crystal & symmetry & method & result \\
\hline
monoclinic CsAcPdO$_{3}$ & #12 & r2SCAN & average Bader volume of Cs 32.6 Å^3; average Bader volume of Pd 17.6 Å^3; average Bader volume of Ac 21.4 Å^3; average Bader volume of O 13.9 Å^3 \\
K2BrClF8 & Immm & r2SCAN shifted to the HSE06 gap & direct optical absorption onset E$_{onset}$ at 1 μm⁻¹ 5.34 eV; calculated energy difference ΔE (absorption onset minus band gap) 0.40 eV; direct optical absorption onset E$_{onset}$ at 10 μm⁻¹ 6.45 eV; direct absorption coefficient at 589 nm 0.00 per μm; theoretical maximum power conversion efficiency of a 0.5 μm thick solar cell from direct absorption 0.0 % \\